compound & symmetry & system & functional & remark & result & experiment \\
\hline
MgNi2O4 & I41/a & - & r²SCAN+U & - & Curie temperature 45 K; mean field temperature 53 K; Curie Weiss temperature 53 K; magnon bandwidth 42 meV; spin wave stiffness 98 meV Å²; exchange stiffness 1.1 pJ/m & - \\
rhombohedral CrMoF$_{6}$ & R-3, #148 & T/K = 300 & r²SCAN+U & - & lattice thermal conductivity within one 100 nm grain (a) 6.8 W/(m K); lattice thermal conductivity within one 100 nm grain (b) 6.8 W/(m K); lattice thermal conductivity within one 100 nm grain (c) 9.6 W/(m K) & - \\
tetragonal SrFeRhP$_{2}$ & I-4m2, #119 & - & PBEsol+DMFT & - & largest lasting moment of a d shell in the paramagnet 0.219 μB; largest instantaneous moment of a d shell 1.737 μB; mass enhancement of the quasiparticles 1.211 & - \\
orthorhombic CsTeF$_{5}$ & Pnma, #62 & - & DFT-HSE06 & - & calculated least direct gap 6.39 eV; calculated band gap with spin-orbit coupling 6.32 eV; calculated least direct gap with spin-orbit coupling 6.32 eV & - \\
orthorhombic La$_{2}$NiCuGe$_{4}$(1 0 0) surface & Amm2, #38 & outermost layer LaNiGe$_{2}$, subsurface LaCuGe$_{2}$ & DFT-r2SCAN & - & work function 3.79 eV & - \\
Ga6SbAs5 & Cm & - & DFT-PBEsol & - & lowest optical phonon at the zone centre (negative if imaginary) 46.60 cm⁻¹ & - \\
orthorhombic Hf$_{3}$Mo$_{2}$Zn & Cmmm, #65 & - & DFT-r2SCAN & - & shear modulus 58.1 GPa; Young's modulus 154 GPa; Poisson ratio 0.32; density 12.1 g/cm³; hydrostatic bulk modulus 144 GPa; universal anisotropy index 0.03 & - \\
tetragonal FrLiCdTe$_{2}$ & I-4m2, #119 & - & r²SCAN+rVV10 & - & distance to the next valence band 0.00 eV & - \\
monoclinic Ba$_{3}$V$_{4}$Ag$_{3}$ & C2/m, #12 & - & DFT-r2SCAN & the magnetic order is undecided & largest atomic moment 1.64 μB; magnetisation 0.15 T; size of the spin polarisation at Fermi level 8 % & - \\
orthorhombic Ca$_{3}$Mg & Cmcm, #63 & uniaxially strained by +0.75% along [001] & DFT-r2SCAN & - & lattice constant a 4.032 Å; lattice constant b 14.21 Å; lattice constant c 10.70 Å; density 1.566 g/cm³; mean distance to the nearest neighbour 3.436 Å; shortest distance from Ca to its first shell of neighbours 3.430 Å & - \\
tetragonal BaRu$_{4}$Ge$_{4}$ & I4/m, #87 & - & DFT-r2SCAN & - & plasma frequency 3.40 eV; rms Fermi velocity 5.15 ×10⁵ m/s; resistivity times mean free path 23.3 ×10⁻¹⁶ Ω m²; lowest plasma frequency 3.34 eV; highest plasma frequency 3.51 eV; resistivity times mean free path along best axis 21.4 ×10⁻¹⁶ Ω m² & - \\
orthorhombic Ba$_{2}$Cu$_{3}$S$_{5}$ & Cmmm, #65 & - & MACE-MPA-0 (machine-learned potential) & - & energy of formation -0.88 eV per atom & - \\
trigonal Ba$_{3}$S$_{2}$Se & P-3m1, #164 & - & DFT (LDA) & - & volume 32.1 Å³ per atom & - \\
monoclinic FeAlSb$_{6}$ & C2/m, #12 & - & r²SCAN+rVV10 & - & net moment 0.00 μB per atom & - \\
Ag3ZnGaAl & P21/m & - & DFT-r2SCAN & - & electrons per atom (filled shells, Ag 4d) 9.8; band centre from the Fermi level (filled shells, Ag 4d) -5.49 eV; electrons per atom (filled shells, Zn 3d) 10; band centre from the Fermi level (filled shells, Zn 3d) -7.83 eV; electrons per atom (filled shells, Ga 4s) 1.2; band centre from the Fermi level (filled shells, Ga 4s) -6.15 eV & - \\
tetragonal Gd$_{5}$Pd$_{2}$Sb & I4/mcm, #140 & - & DFT-r2SCAN & - & net moment 4.93 μB per atom & - \\
Al5As3Se3 & Cm & - & r²SCAN+rVV10 & - & shear modulus 34 GPa; Young's modulus 84 GPa & - \\
orthorhombic MgSc$_{2}$S$_{4}$ & Pnma, #62 & - & DFT-r2SCAN & - & distance to the next valence band 0.03 eV & - \\
FeCo4 & I4/m & - & DFT-r2SCAN & - & net moment 2.10 μB per atom & Fe0.2Co0.8 (alloy): saturation moment per atom = 1.95 μB \\
Au5Sn on Ge(111) & - & - & r²SCAN with HSE06 band edges & this method failed its lab check & electron barrier 0.69 eV; hole barrier -0.03 eV & - \\
MgFeO(BO3) & Pnma & - & r²SCAN+U and HSE06 & - & highest polar longitudinal frequency 1469 cm-1 & - \\
orthorhombic Mg$_{3}$FeSi$_{2}$O$_{8}$ & Pmc2$_{1}$, #26 & T/K = 300 & r²SCAN+U & - & frequency below which heat is carried in 100 nm grains (50%) 111 cm-1; frequency below which heat is carried in 100 nm grains (90%) 235 cm-1 & - \\
cubic La$_{6}$Pt$_{13}$Zn$_{4}$ & Im-3m, #229 & - & DFT-r2SCAN & - & electrons per atom (filled shells, La 5d) 2.2; band centre from the Fermi level (filled shells, La 5d) -3.23 eV; electrons per atom (filled shells, La 4f) 0.2; band centre from the Fermi level (filled shells, La 4f) -2.73 eV; electrons per atom (filled shells, Pt 5d) 9.0; band centre from the Fermi level (filled shells, Pt 5d) -3.25 eV & - \\
monoclinic Y$_{4}$Bi$_{2}$PSe & P2/m, #10 & - & r²SCAN+rVV10 & - & interband ε2 (0.5 eV) 1.7; interband ε2 (0.75 eV) 2.3; interband ε2 (1 eV) 5.9; interband ε2 (1.25 eV) 6.3; interband ε2 (1.5 eV) 8.1; interband ε2 (2 eV) 7.8 & - \\